DFT results

RbFeBr$_2$F (I4/mmm, #139) | r2SCAN | unit cell volume (40 atoms): 1462 Å³
Ga5SbAs4 (I-4m2) | MS-PBEl | volume of the conventional unit cell: 490.7 Å³ | number of formula units Z: 2